r²SCAN+rVV10 predicts that rhombohedral Al2B3N4P [R3m, #160] has a unit cell volume (hexagonal axes) of 271.3 Å³ and a number of formula units Z of 3.
vdW-DF2 predicts that cubic ScNi [Pm-3m, #221] has a unit cell volume (Z = 1) of 33.40 Å³.
r²SCAN+U gives monoclinic MnCrTeO6 [Pc, #7] a unit cell volume (Z = 2) of 191.0 Å³.
DFT (PBE) gives hexagonal TiZn2 [P63/mmc, #194] a unit cell volume of 181.8 Å³ and a number of formula units Z of 4.
r2SCAN meta-GGA predicts that HfNbNi14 [P4/mmm] has a unit cell volume (Z = 1) of 183.5 Å³.
rSCAN predicts that rhombohedral Mg3ZnO4 [R-3m, #166] has a unit cell volume (hexagonal axes) of 223.5 Å³ and a number of formula units Z of 3.
HSE06 hybrid DFT gives orthorhombic KBaBiUO7 [Imma, #74] a unit cell volume of 710.2 Å³ and a number of atoms in the cell of 44.
r2SCAN meta-GGA gives orthorhombic AlTiMoO6 [Cmmm, #65] a unit cell volume of 362.2 Å³ and a number of formula units Z of 4.
r²SCAN+U predicts that triclinic Sr3Ca2V3O13 [P-1, #2] has a unit cell volume (42 atoms) of 608.2 Å³ and a volume per atom of 14.48 Å³.
PET-OMAD-S (machine-learned potential) predicts that tetragonal TaMo2 [I4/mmm, #139] has a unit cell volume (6 atoms) of 96.06 Å³ and a volume per atom of 16.01 Å³.
optB88-vdW gives monoclinic Hf3S3Se2Te [Cm, #8] a unit cell volume (Z = 2) of 448.7 Å³.
optB86b-vdW gives tetragonal AcInTeSe [I-4m2, #119] a unit cell volume (16 atoms) of 565.8 Å³.
AM05 predicts that HfAgGe2 [P4/nmm] has a unit cell volume of 139.2 Å³ and a number of formula units Z of 2.
DFT (PBE) gives tetragonal ZrV2H4 [I41/a, #88] a unit cell volume (28 atoms) of 234.6 Å³.
HISS+SOC predicts that Cd3SSeTe [Cm] has a unit cell volume of 349.9 Å³, a number of formula units Z of 2 and a volume per atom of 29.16 Å³.
rVV10 gives rhombohedral SiSbSe3 [R-3, #148] a unit cell volume (hexagonal axes, Z = 6) of 815.9 Å³ and a volume per atom of 27.20 Å³.
DFT (PBEsol) gives HfZrO4 [Cmmm, #65] a unit cell volume of 150.4 Å³ and a number of atoms in the cell of 12.
PET-OMat-S (machine-learned potential) predicts that monoclinic CuAg3Cd2Sn2Se8 [C2, #5] has a unit cell volume (32 atoms) of 894.4 Å³ and a volume per atom of 27.95 Å³.
r²SCAN+D4 predicts that monoclinic Sb4H3Cl9 [Pm, #6] has a unit cell volume (Z = 1) of 454.7 Å³.
rev-vdW-DF2 gives tetragonal BiAlO3 [P4mm, #99] a unit cell volume (5 atoms) of 59.55 Å³.
GFN1-xTB (tight binding) gives hexagonal ZrSSe [P-6m2, #187] (remark: doubtful: it relaxed to a cell whose proportions differ from the given one's by over 8%) a unit cell volume (6 atoms) of 134.2 Å³.
r2SCAN meta-GGA gives tetragonal Ge2SeTe [P4/mmm, #123] a unit cell volume (4 atoms) of 97.88 Å³.
r2SCAN meta-GGA gives tetragonal KYCu2O4 [P4/mmm, #123] a unit cell volume of 104.1 Å³ and a number of atoms in the cell of 8.
r²SCAN+rVV10 gives tetragonal CmPS3 [I-42m, #121] a unit cell volume of 922.8 Å³ and a number of atoms in the cell of 40.